First-principles data

Q: What does r2SCAN give for tetragonal Be2Ni3CoMnSi in P4/nmm?
A: The magnetic moment is 0.00 μB/formula unit.

Q: What does PBE+D3(BJ) give for Sn3VS8 in Pmm2 (remark: another spin order may be lower)?
A: The total spin moment is 0.86 μB/formula unit.

Task: estimate the r2SCAN+rVV10 result for Rb3CuO2 in P41212.
Answer: magnetic moment per formula unit 0.00 μB

Task: estimate the r2SCAN+U result for orthorhombic TiCl2F in Immm.
Answer: total spin moment 0.00 μB per formula unit

Task: estimate the r2SCAN result for orthorhombic WHf2C3 in Immm.
Answer: net moment 0.00 μB/formula unit

Q: What does r2SCAN+rVV10 give for monoclinic SnZnAg2Se3S in Cm?
A: The total spin moment per formula unit is 0.00 μB.

Q: What does r2SCAN give for orthorhombic Ru2LaB2 in Fddd?
A: The net moment per formula unit is 0.00 μB.

Task: estimate the r2SCAN result for Ba2ZnSi3 in Fmmm.
Answer: magnetic moment per formula unit 0.00 μB

Task: estimate the PBE result for orthorhombic Ba2Si in Pnma.
Answer: net magnetic moment per formula unit 0.00 μB

Task: estimate the r2SCAN result for tetragonal Co3Fe2 in I4/mmm.
Answer: net moment per formula unit 11.33 μB

Task: estimate the PBE result for L12-ordered PtFe3.
Answer: magnetic moment per formula unit 7.99 μB

Q: What does PBE give for rhombohedral IrMgLi2Ge in R3m?
A: The net magnetic moment is 0.00 μB/formula unit.

Task: estimate the r2SCAN result for cubic In2Co6CN in Fm-3m (remark: another spin order may be lower).
Answer: total spin moment 6.98 μB per formula unit

Task: estimate the LDA result for Fe7Pb in I4/mmm (remark: another spin order may be lower).
Answer: net magnetic moment 14.96 μB per formula unit

Task: estimate the r2SCAN result for hexagonal NiTiGe in P6_3/mmc.
Answer: net magnetic moment 0.7 μB per formula unit

Q: What does r2SCAN give for hexagonal GaTi4C3 in P6_3/mmc?
A: The magnetic moment is 0.00 μB/formula unit.

Task: estimate the r2SCAN result for monoclinic PuLiClF4 in C2/m.
Answer: net moment 0.00 μB per formula unit

Task: estimate the r2SCAN+U result for trigonal MnCu2K3Cl9 in P-3m1.
Answer: magnetic moment 3.0 μB/formula unit

Q: What does r2SCAN+U give for monoclinic FeZnGe2O6 in C2/c?
A: The magnetic moment per formula unit is 0.00 μB.

Q: What does r2SCAN+rVV10 give for monoclinic GaAc2N3 in P2_1/c?
A: The magnetic moment is 0.00 μB per formula unit.

Q: What does HSE03 give for tetragonal GaNi2Pd in P4/mmm (remark: doubtful: it relaxed to a cell whose proportions differ from the given one's by over 8%)?
A: The net magnetic moment is 1.30 μB per formula unit.

Task: estimate the B3LYP result for monoclinic ZrIn8Si7O28 in Cm.
Answer: net magnetic moment 0.00 μB/formula unit

Task: estimate the r2SCAN result for orthorhombic PbCoGdSi2 in Aem2 (remark: another spin order may be lower).
Answer: net moment 6.98 μB/formula unit

Task: estimate the r2SCAN+rVV10 result for tetragonal ZnCu6Ge in P4/mmm.
Answer: net moment per formula unit 0.00 μB

Q: What does PBEsol give for tetragonal CuPd9Fe2 in P4/mmm?
A: The net magnetic moment is 8.88 μB/formula unit.

Q: What does PBEsol give for monoclinic V3Cd2O8 in C2/m (remark: another spin order may be lower)?
A: The magnetic moment per formula unit is 3.00 μB.

Task: estimate the r2SCAN result for La2TiZnSb2O2 in P-4m2.
Answer: magnetic moment per formula unit 0.00 μB

Task: estimate the r2SCAN result for Sr2K2NiO2Te2 in I4/mmm (remark: not the ground state).
Answer: total magnetic moment 1.99 μB/formula unit

Q: What does r2SCAN+rVV10 give for orthorhombic Ag2SiTe3 in Imm2?
A: The magnetic moment is 0.00 μB per formula unit.

Task: estimate the r2SCAN result for trigonal Ir3Ga2ScFe6O18 in P-31m.
Answer: net magnetic moment 0.00 μB/formula unit

Q: What does r2SCAN give for Ba2CuTeO6 in I4/mmm?
A: The magnetic moment is 0.00 μB/formula unit.

Task: estimate the PBE result for HoOs2B2 in Fddd (remark: 4f moments left out).
Answer: net moment 0.00 μB/formula unit